Simulation summary

* orthorhombic Pt2 Ta1 [Cmcm, orthorhombic]: r²SCAN bulk resistivity at room temperature 23 micro-ohm cm
* rhombohedral Er2 Rh3 Si1 [R$\bar{3}$m, rhombohedral]: r²SCAN bulk resistivity at room temperature 25 micro-ohm cm
* orthorhombic B3 Nb1 Zr1 [Cmcm, orthorhombic]: r²SCAN bulk resistivity at room temperature 10 micro-ohm cm
* D0a NbNi$_{3}$: r²SCAN bulk resistivity at room temperature 25 micro-ohm cm
* rhombohedral N2 Ti1 Zr1 [R$\bar{3}$m, rhombohedral]: r²SCAN bulk resistivity at room temperature 20 micro-ohm cm
* tetragonal Ca1 Ir1 Si3 [I4mm, tetragonal]: r²SCAN bulk resistivity at room temperature 33 micro-ohm cm
* tetragonal Ag2 Hf1 Pt1 [I4/mmm, tetragonal], lattice parameters set to HfPtPd$_{2}$ values: r²SCAN bulk resistivity at room temperature 18 micro-ohm cm
* tetragonal Cu1 Rh2 Sn1 [P4/mmm, tetragonal]: PBEsol bulk resistivity at room temperature 13 micro-ohm cm
* tetragonal La1 Pd1 Sb2 [P4/nmm, tetragonal]: PBEsol+SOC bulk resistivity at room temperature 110 micro-ohm cm
* hexagonal C1 Mo1 N1 Nb1 [P$\bar{6}$m2, hexagonal]: r²SCAN bulk resistivity at room temperature 72 micro-ohm cm
* tetragonal Mo1 Nb1 Ta1 W1 [P4mm, tetragonal]: PBEsol bulk resistivity at room temperature 4 micro-ohm cm
* rhombohedral Mo3 Nb1 W1 [R3m, rhombohedral]: PBEsol bulk resistivity at room temperature 5 micro-ohm cm